1. CdCsHoTe3 (space group Cmcm, #63), antisite Cd on the Ho sublattice: r2SCAN+rVV10 with HSE06 band edges (remark: further charges may be stable; 4f levels left out) transition level above valence band (0/-1) 0.42 eV, transition level below conduction band (0/-1) 1.77 eV
2. Ag2BInS4 (space group I-4, #82), B-site Si, growth conditions most conducive to defect formation: r2SCAN with HSE06 band edges (remark: further charges may be stable) formation energy with Fermi level in mid gap 0.46 eV
3. potassium hexafluorophosphate (space group R-3, #148): r²SCAN hole mass (in the ab plane) 7.6 m_e, hole mass (along c) 13 m_e
4. CuPd8Si2 (space group C2/m, #12): r²SCAN resistivity times mean free path along worst axis 15.9 ×10⁻¹⁶ Ω m²